Simulation summary

r2SCAN with HSE06 band edges predicts that an As atom occupying a Se lattice site in Ba$_{2}$B$_{4}$Se$_{13}$ (P2$_{1}$/c, #14) (4e Wyckoff site, (x, y, z) = (0.04, 0.15, 0.84)) has a (0/+1) level relative to the valence band maximum of 0.29 eV, a (0/+1) level's depth below the conduction band minimum of 1.96 eV, a (-1/0) level relative to the valence band maximum of 0.73 eV and a (-1/0) level's depth below the conduction band minimum of 1.52 eV.
MACE-MPA-0 (machine-learned potential) predicts that Li$_{2}$Tl$_{2}$STe$_{3}$ (C2, #5) (biaxially strained by +0.5% in the (001) plane) has a lowest optical-branch frequency at the BZ center (negative for an imaginary mode) of 34.39 cm-1.
AM05 predicts that K$_{2}$CuAuCl$_{6}$ (I4/mmm, #139) (remark: doubtful: the result may have an error that comes from the set-up or the analysis) has a reflectance (589 nm) of 20.82 %.
HSE06+SOC predicts that SrAg$_{2}$GeSeS$_{3}$ (P1, #1) has a relaxation-time-normalized electrical conductivity of the undoped crystal at 600 K of 1.4e-05 ×10¹⁸ per Ω m s and a relaxation-time-normalized electrical conductivity of the undoped crystal at 900 K of 0.0015 ×10¹⁸ per Ω m s.
r2SCAN+rVV10 gives C$_{16}$H$_{14}$Cu$_{2}$I$_{2}$S$_{2}$ (P$\bar{1}$, #2) a volume per atom of 12.5 Å3/atom.
HSE06 gives Sr$_{3}$LaMn$_{2}$Ti$_{2}$O$_{12}$ (P1, #1) a largest magnitude of the magnetisation integrated over one Mn-centred atomic sphere of 3.20 Bohr magnetons.
r2SCAN predicts that SrAu2Zn6 (P4/mmm) has a real part of the dielectric constant at a wavelength of 633 nm of -14 and an imaginary part of the dielectric constant at a wavelength of 633 nm of 33.
r2SCAN gives ordered V$_{2}$W$_{0.5}$Mo$_{0.5}$ (F$\bar{4}$3m, #216) a DOS at E$_{F}$ of 0.50 per eV per atom.
r2SCAN shifted to the HSE06 gap gives KAlMo$_{2}$O$_{8}$ (potassium aluminum molybdate) (P$\bar{3}$m1, #164) a photon energy hν at the 1 per micron onset of direct absorption of 5.55 eV, a calculated E$_{onset}$ − E$_{g}$ of 0.12 eV, a photon energy hν at the 10 per micron onset of direct absorption of 5.69 eV, a coefficient of direct absorption for 589 nm light of 0.00 per μm and an ideal solar cell efficiency for a 0.5 μm thick absorber with direct absorption only of 0.0 %.
r2SCAN+rVV10 predicts that PdAuBi$_{4}$ (I4/mcm, #140) has an electric field gradient V$_{zz}$ at Pd of -0.64 ×10²¹ V/m², an asymmetry parameter η of the Pd EFG tensor of 0.00, a Pd quadrupolar coupling constant C$_{Q}$ (absolute value) of 10.2 MHz, a highest Pd NQR frequency of 3.05 MHz, an electric field gradient V$_{zz}$ at Bi of 11.6 ×10²¹ V/m² and an asymmetry parameter η of the Bi EFG tensor of 0.81.
r2SCAN+rVV10 shifted to the HSE06 gap predicts that Ca$_{3}$PbBr$_{6}$Cl$_{2}$ (C2/m, #12) has a long-wavelength refractive index of 1.88, an ε$_{∞}$ of 3.54, a RI at 589 nm of 1.93, an optical birefringence (λ → ∞) of 0.040, an optical birefringence at 589 nm of 0.044 and an Abbe value of 24.
r2SCAN predicts that TiFeRh$_{4}$Zn$_{2}$ (P4/mmm, #123) has a Ti 3d PDOS per atom integrated over occupied states of 2.8, an occupied Ti 3d band centre relative to E$_{F}$ of -2.61 eV, a Fe 3d PDOS per atom integrated over occupied states of 6.4, an occupied Fe 3d band centre relative to E$_{F}$ of -3.66 eV, a Rh 4d PDOS per atom integrated over occupied states of 8.5 and an occupied Rh 4d band centre relative to E$_{F}$ of -2.60 eV.
Boltzmann equation in PET-OMat, on a structure that the potential relaxed and DFT didn't gives MnIn$_{2}$O$_{4}$ (Fd$\bar{3}$m, #227) (temperature: 300, grain: 50) a MLIP-BTE fraction of phonon thermal conductivity arising from intermode tunneling at 300 K of 2.86 %, a four-phonon scattering fraction for heat-carrying phonons at 300 K (BTE, MLIP) of 4.3 %, a mean free path above which phonons carry half of the heat at 300 K (Boltzmann transport, machine-learned potential) of 157.7 nm, an a-axis lattice thermal conductivity at 300 K (BTE, machine-learned potential) of 16.22 W/m·K, a κ$_{ph}$,b (300 K, MLIP + BTE) of 16.22 W/m·K and a c-axis κ$_{lat}$ at 300 K from Boltzmann transport with a machine-learned force field of 16.22 W/m·K.
r2SCAN+U predicts that RaCuZnF$_{7}$ (P2$_{1}$/c, #14) has a formation energy of -2.72 eV atom⁻¹.
r2SCAN gives WRuPd (Cmcm) an elastic modulus c$_{44}$ of 63.2 GPa, an elastic modulus c$_{55}$ of 114 GPa and an elastic modulus c$_{66}$ of 115 GPa.
r2SCAN+rVV10 gives NaCaBiCl$_{6}$ (P$\bar{3}$1c, #163) a formation energy of -1.95 eV atom⁻¹.
MGGAC gives In2Al3N5 (R3m) (at 15 GPa) a calculated bandgap energy of 1.70 eV.
HSE06 predicts that NiHf2N2 (I4/mmm) has a calculated bandgap energy of 0.00 eV.
r2SCAN+rVV10 gives Ga3Al4P3As4 (R3m) (remark: doubtful: it includes the strain energy of another functional's geometry) a formation energy of -0.57 eV atom⁻¹.
r2SCAN+rVV10 gives PaBr3Cl (Cmcm) an E_above_hull of 73 meV atom⁻¹, an atomization energy per atom of 4.29 eV atom⁻¹ and a theoretical density of 4.93 g/cm^3.
HSE06 predicts that Li$_{8}$Nb$_{2}$O$_{9}$ (P$\bar{1}$, #2) has an ε$_{∞}$ of 3.51, an index of refraction of 1.87, a Δn of 0.051, a reflectivity below the band gap of 0.092 and a high-frequency polarizability α$_{∞}$ of 19.5 Å³ per formula unit.
PBEsol predicts that ZrSn (P4/mmm, #123) (remark: doubtful) has a mean magnitude of the group velocity on the Fermi surface of 4.900 10⁵ m/s.
r2SCAN gives TaRh$_{4}$Al$_{5}$ (P4/mmm, #123) a formation energy of -0.98 eV atom⁻¹.
PET-OMat-S (machine-learned potential) predicts that Mn2Bi (P4/nmm) (remark: not the ground state) has a G$_{H}$ of 25.07 GPa, an aggregate Young's modulus Y (VRH) of 65.20 GPa, a second-order elastic constant C$_{11}$ of 84.13 GPa, a second-order elastic constant C$_{12}$ of 59.02 GPa, a second-order elastic constant C$_{13}$ of 32.89 GPa and a second-order elastic constant C$_{33}$ of 78.06 GPa.